Within r2SCAN+rVV10, CsHg4Cl5 [P4/nmm] is found to have a volume of the unit cell of 578.0 Å³ and a number of atoms in the cell of 20.
corundum-type Ga₂O₃ was studied in DFT-PBEsol, where its volume of the unit cell (hexagonal axes) equals 292.1 Å³ and its number of atoms in the cell equals 30.
Hf₄CoRu₃ [Pmmm] was studied in DFT (r2SCAN), where its volume of the unit cell equals 133.2 Å³ and its number of atoms in the cell equals 8.
Cs₂ThO₃ [P6₃/mcm] was studied in DFT (r2SCAN), where its volume of the unit cell (12 atoms) equals 281.9 Å³ and its volume per atom equals 23.49 Å³.
Within r2SCAN+SOC, V₈Ru [I4/mmm] is found to have a volume of the unit cell (18 atoms) of 237.4 Å³.
Within DFT (r2SCAN), PbSrTi₂O₆ [P4mm] is found to have a volume of the unit cell (Z = 1) of 121.9 Å³.
Within hybrid DFT (HSE06), AgMg₂GaTe₄ [I4̄2m] is found to have a volume of the unit cell (16 atoms) of 517.1 Å³.
Within r2SCAN+rVV10, Ga₈O₁₁F₂ [C2/m] is found to have a volume of the unit cell of 882.8 Å³ and a number of atoms in the cell of 84.
Y2Mn2O7 [Fd-3m] was studied in r2SCAN+U, where its volume of the unit cell equals 974.2 Å³ and its number of formula units Z equals 8.
SrGe₂As₂ [P4₂mc] was studied in r2SCAN+rVV10, where its volume of the unit cell equals 500.4 Å³, its number of atoms in the cell equals 20 and its volume per atom equals 25.02 Å³.
Eu2GaAl3 [R-3m] was studied in DFT (r2SCAN), where its volume of the unit cell (hexagonal axes) equals 385.2 Å³, its number of atoms in the cell equals 18 and its volume per atom equals 21.40 Å³.
K2Na6ThTe6 [R-3] was studied in r2SCAN+rVV10, where its volume of the unit cell (hexagonal axes) equals 1519 Å³, its number of formula units Z equals 3 and its volume per atom equals 33.76 Å³.
RbNbWO₆ [Imma] was studied in DFT (r2SCAN), where its volume of the unit cell (Z = 4) equals 557.3 Å³ and its volume per atom equals 15.48 Å³.
Ag₂IBr [Imma] was studied in GFN1-xTB (tight binding), where its volume of the unit cell equals 864.5 Å³ and its number of formula units Z equals 8.
Within DFT (r2SCAN), GdScS₃ [Pnma] is found to have a volume of the unit cell (Z = 4) of 431.4 Å³.
Within DFT (r2SCAN), ScAsTe [Pnma] is found to have a volume of the unit cell of 270.0 Å³, a number of atoms in the cell of 12 and a volume per atom of 22.50 Å³.